Calculated properties

Crystal, Space group, Case, Functional, Remark, Result
Li2Ta4O11, #167, -, r2SCAN meta-GGA, -, shear modulus 53 GPa; Young's modulus 143 GPa
Sc5Co2Ni, #140, -, r2SCAN meta-GGA, -, computed band gap 0.00 eV
Bi2Mg4O9, #165, -, r2SCAN meta-GGA, -, computed least direct gap with spin-orbit coupling 1.93 eV
antifluorite sodium sulfide, -, -, HSE06 hybrid DFT, -, computed least direct gap 3.61 eV
AgInSeS, #24, -, HSE06 with spin-orbit coupling, -, computed band gap 1.21 eV
Ag7Bi3, #12, -, SevenNet-0 (machine-learned potential), without LO-TO splitting, top optical phonon 115 cm-1
Ca2MgPt2, Immm, -, r2SCAN meta-GGA, -, elastic constant (C11) 127 GPa; elastic constant (C12) 65.7 GPa; elastic constant (C13) 51.0 GPa; elastic constant (C22) 147 GPa; elastic constant (C23) 38.5 GPa; elastic constant (C33) 105 GPa
V5W4Fe, #123, -, r2SCAN + SOC, -, magnetic anisotropy constant -1.12 MJ/m³; magnetic anisotropy energy -0.33 meV per magnetic atom
Ag3SnTe4, I-42m, -, r2SCAN+rVV10, -, unscreened plasma energy of free electrons 2.78 eV; least unscreened plasma energy over polarisations 2.72 eV; lowest plasmon 13.18 eV; sunlight absorbed by an opaque piece 70 %; daylight through a 10 nm film 66 %; width of hyperbolic range 0.00 eV
Y3Pd2Mg, P4/mmm, on the lattice of Y3Pd2Al, r2SCAN meta-GGA, -, density of states within about 0.2 eV of the Fermi level 0.657 states/eV per atom
β-HgS, F-43m, "Pb substituting for Hg, 1 in 16", r2SCAN meta-GGA, -, substitution energy -0.30 eV
FeCo2B, #62, (111) face, r2SCAN meta-GGA, -, surface energy 2.69 J/m2